Simulation summary

compound	symmetry	method	result
InZrSe2	P-3m1	r²SCAN	cell volume V 102.4 Å³; number of formula units Z 1
In₃AlS₂Se₄	P1	r²SCAN	conventional cell volume (10 atoms) 280.8 Å³
Sc₅SbBi₄	Immm	PET-OMAD-S (machine-learned potential)	volume of the unit cell 515.4 Å³; number of formula units Z 2
CuZrSi₂	P4/nmm	r²SCAN	unit cell volume (Z = 2) 123.8 Å³
Al₄Zr₅Y	P4/mmm	GGA-PBEsol	volume of the unit cell 201.0 Å³; number of atoms in the cell 10; volume per atom 20.10 Å³
Ga₃InSe₆	Cmc2₁	r²SCAN+rVV10	unit cell volume 1012 Å³; number of formula units Z 4
Al₃IrTa₂	P6₃/mmc	MACE-MPA-0 (machine-learned potential)	volume of the conventional unit cell 187.3 Å³; number of atoms in the cell 12
Ba2Mg3CdSb4	C222	HSE	unit cell volume 616.6 Å³; number of formula units Z 2
Sr4AgAu2	Cm	r²SCAN	volume of the conventional unit cell (Z = 4) 957.6 Å³
tungsten(VI) oxide	P4̄2₁m	r²SCAN	unit cell volume (64 atoms) 899.2 Å³
InZn₂Pd₅Y₂	P4/mbm	r²SCAN	unit cell volume (20 atoms) 354.6 Å³
BaMgPdCd	R3m	LDA	volume of the conventional unit cell (hexagonal axes) 315.5 Å³; number of formula units Z 3
L21 GaTiNi₂	-	HSE06+D3	conventional cell volume (16 atoms) 189.6 Å³
Cu₃Si₄O₁₂H₂	P1̄	r²SCAN+U+rVV10	cell volume 223.9 Å³; number of formula units Z 1; volume per atom 10.66 Å³
Cr₂SrO₄	Cmcm	r²SCAN+U	unit cell volume (28 atoms) 308.3 Å³
MoCu2Co	Cmcm	MACE-MPA-0 (machine-learned potential)	cell volume 200.5 Å³; number of formula units Z 4; volume per atom 12.53 Å³